Calculated properties

r2SCAN gives La2SnO2Se3 (Pnma) a field gradient Vzz (O) of 0.30 ×10²¹ V/m², a field gradient's asymmetry (O) of 0.26, a quadrupole coupling size (O) of 0.185 MHz and a highest NQR line (O) of 0.055 MHz.